Simulation summary

When RbRhS2 (R-3m) is calculated with r²SCAN, the unit cell volume (hexagonal axes, 12 atoms) is 253.0 Å³. We ran r²SCAN on tetragonal Cr25Ge3 (P-4m2) and found that its unit cell volume (Z = 1) is 364.6 Å³. We ran PBEsol on body-centered tetragonal ZnO and found that its unit cell volume (8 atoms) is 98.63 Å³. When Ba4Sr3LaO8 (I4/mmm) is calculated with r2SCAN+rVV10, the unit cell volume (32 atoms) is 608.6 Å³.